Computed values

PbF2 in Fm-3m by vdW-DF => volume of the conventional unit cell 220.2 Å³, number of atoms in the cell 12
SrScRhS4 in P-1, no. 2 by r2SCAN meta-GGA => volume of the conventional unit cell (28 atoms) 631.7 Å³, volume per atom 22.56 Å³
Ag2SO4 in Ccce by r2SCAN+D4 => volume of the conventional unit cell 452.5 Å³, number of atoms in the cell 28
Nb2Mo in P4/mmm by SevenNet-l3i5 (machine-learned potential) => volume of the conventional unit cell 104.8 Å³, number of formula units Z 2, volume per atom 17.47 Å³
PdPt2Bi2 in R-3m, no. 166 by HISS => volume of the conventional unit cell (hexagonal axes) 315.3 Å³, number of formula units Z 3, volume per atom 21.02 Å³
LiRhP in F-43m, no. 216 by DFT (PBE) => volume of the conventional unit cell (Z = 4) 167.8 Å³
Ti5MnRh6 in P2/m, no. 10 by r2SCAN meta-GGA => volume of the conventional unit cell 175.4 Å³, number of atoms in the cell 12
BiIr2O7 in Imma, no. 74 by r2SCAN+rVV10 => volume of the conventional unit cell 523.2 Å³, number of formula units Z 4
VRu2Ir in Cmcm, no. 63 by r2SCAN meta-GGA => volume of the conventional unit cell 217.1 Å³, number of atoms in the cell 16, volume per atom 13.57 Å³
Na4BaSrCd2Sb4 in Pm, no. 6 by SevenNet-l3i5 (machine-learned potential) => volume of the conventional unit cell 371.5 Å³, number of formula units Z 1, volume per atom 30.96 Å³
HgSnSe3 in P3m1, no. 156 by PBE+D3(BJ) => volume of the conventional unit cell 126.0 Å³, number of formula units Z 1
La4NiSi5O18 in P1, no. 1 by r2SCAN0 => volume of the conventional unit cell (Z = 1) 399.0 Å³
BaAuSn in P-6m2, no. 187 by r2SCAN meta-GGA (remark: doubtful: it relaxed to a cell whose proportions differ from the given one's by over 8%) => volume of the conventional unit cell 94.68 Å³, number of atoms in the cell 3, volume per atom 31.56 Å³
Mg5Se2Te3 in I-4m2 by LAK => volume of the conventional unit cell 624.0 Å³, number of atoms in the cell 20
Pb2BiNbO6 in P4/mmm, no. 123 by DFT (PBE) => volume of the conventional unit cell (10 atoms) 156.1 Å³
Ir7Ge3Si in P-6m2, no. 187 by HSE06 hybrid DFT => volume of the conventional unit cell (Z = 1) 165.3 Å³, volume per atom 15.03 Å³